DFT results

ZnCd4O5 (Cmc21, no. 36) by r2SCAN+rVV10 → magnetic moment 0.00 μB per formula unit
ZnRb6As2Te (R-3m, no. 166) by r2SCAN+rVV10 → M_tot 0.00 μB per formula unit
Co2MgO3 (Immm, no. 71) by HSE06 (remark: not the ground state) → total spin moment 6.0 μB per formula unit
CuScYS2Te2O14 (P1, no. 1) by PBEsol (remark: another spin order may be lower) → total magnetic moment 1.00 μB/formula unit
YCrO4 (I41/amd) by r2SCAN0 (remark: in its own antiferromagnetic order) → total magnetic moment 0.00 μB per formula unit
HgTe (mercury telluride) (Pm-3m, no. 221) by r2SCAN+rVV10 → magnetic moment 0.00 μB/formula unit
NdIrGe (Pnma) by r2SCAN (remark: 4f moments left out) → total spin moment per formula unit 0.00 μB
C2H4N3S2Br (P-1, no. 2) by r2SCAN+D4 → net magnetic moment 0.00 μB per formula unit
Cr2Nb4Rb2O13 (C2/m, no. 12) by r2SCAN → magnetic moment 0.00 μB/formula unit
PbFe7 (I4/mmm, no. 139) by HISS (remark: another spin order may be lower) → total spin moment 20.86 μB/formula unit
SnZrY (I4/mmm, no. 139) by r2SCAN+rVV10 → M_tot 1.5 μB per formula unit
Rh2EuAs2 (I4/mmm, no. 139) by r2SCAN → magnetic moment 0.00 μB/formula unit